crystal & space group & method & result \\
\hline
Pd$_{3}$Ga$_{7}$ (Pd → Cu substitution at 1 of 6 Pd sites) & - & r2SCAN & relative volume change upon formation from the pure elements -6.04 %; energy of formation ΔE$_{f}$ -0.362 eV/atom; formation energy relative to competing phases 0.0016 eV/atom \\
rhombohedral Nb$_{4}$VSn$_{2}$ & R$\bar{3}$m, No. 166 & r2SCAN & energy above the hull (EAH) 96 meV atom⁻¹; atomisation energy per atom 5.39 eV atom⁻¹; D(E$_{F}$) 0.55 per eV per atom; bare Sommerfeld coefficient 9.03 mJ/(mol K²); ρ$_{calc}$ 8.45 g/cm^3; E$_{form}$ (SOC) -0.115 eV atom⁻¹ \\